{"formula": "orthorhombic PbGe₃Si", "sg": "Imm2, no. 44", "case": "on the lattice of SnGe3Si", "xc": "DFT (PBEsol)", "lowest q = 0 optical phonon frequency ν_opt (minus sign if imaginary) [1/cm]": 26.18}